Simulation summary

We ran CHGNet 0.3.0 (machine-learned potential) on ScP (space group P-6m2, #187) (uniaxial strain ε = -3% along [11-20]) and found that its E_strain is 4.817 meV atom⁻¹ and its stress along the uniaxial loading direction (positive for tension) is -2.425 GPa.
When CaMgFeGa2 (space group P4/mmm, #123) is calculated with r2SCAN meta-GGA (remark: not the ground state; doubtful: it includes the strain energy of another functional's geometry), the ΔE_f is -0.09 eV per atom.
We ran r2SCAN meta-GGA on K2Al2O(OH)6 (space group Aea2, #41) and found that its C11 is 65.1 GPa, its C12 is 12.6 GPa, its C13 is 15.2 GPa, its C22 is 89.0 GPa, its C23 is 17.9 GPa and its C33 is 62.7 GPa.
We ran r2SCAN meta-GGA on La2Ir3Al (space group R-3m, #166) and found that its Fermi-level DOS including spin-orbit effects is 0.34 per eV per atom and its cohesion energy calculated with SO coupling is 5.92 eV per atom.
We ran HSE06 hybrid DFT on Sr2InIrO6 (space group C2/m) and found that its calculated minimum direct band gap is 1.42 eV.
We ran r2SCAN meta-GGA on AgGa3As2Se2 (space group P-4m2, #115) and found that its basal-plane hole effective mass is 0.60 mₑ and its effective hole mass along the crystallographic c axis is 0.88 mₑ.
When K2AuTaS4 (space group Fddd, #70) is calculated with r2SCAN+rVV10, the electron density-of-states effective mass is 1.4 mₑ, the 300 K effective density of conduction-band states N_C is 4.2e+19 per cm³, the E_CB2 − E_CB1 is 0.01 eV, the hole effective mass is 1.4 mₑ, the density of states effective mass of holes is 2.3 mₑ and the VB effective density of states at 300 K is 8.6e+19 per cm³.
We ran r2SCAN meta-GGA on La2GdAuO6 (space group P-1) and found that its La 5d orbital occupancy per atom is 1.2, its centroid of the occupied La 5d PDOS (E_VBM = 0) is -2.43 eV, its La 4f orbital occupancy per atom is 0.2, its centroid of the occupied La 4f PDOS (E_VBM = 0) is -1.50 eV, its Gd 5d orbital occupancy per atom is 1.1 and its centroid of the occupied Gd 5d PDOS (E_VBM = 0) is -2.31 eV.
When InGeS (space group R-3m) is calculated with r2SCAN meta-GGA, the e-ph coupling parameter for 0.05 doped holes per atom using the r²SCAN functional is 0.373, the ω_log (r2SCAN, 0.05 holes/atom) is 13.1 meV, the r2SCAN superconducting transition temperature from anisotropic theory with 0.05 holes per atom is 1.4 K and the superconducting T_c at 0.05 holes/atom (r2SCAN) is 0.3 K.
We ran r2SCAN+rVV10 shifted to the HSE06 gap on RbMgInCl6 (space group P312, #149) and found that its refractive index extrapolated to infinite wavelength is 1.66, its high-frequency dielectric constant is 2.74, its optical constant n at 589 nm is 1.68, its double refraction at long wavelengths is 0.012, its birefringence at 589 nm is 0.014 and its Abbe number is 41.
When Ti3VS6 (space group P-31c) is calculated with HSE06 hybrid DFT, the calculated minimum direct band gap is 0.72 eV.
We ran HSE06 hybrid DFT on Ba2ScBiO6 (space group R-3, #148) (-2% equibiaxial strain in (0001)) and found that its calculated smallest valence-to-conduction band gap at the same k-point is 3.918 eV.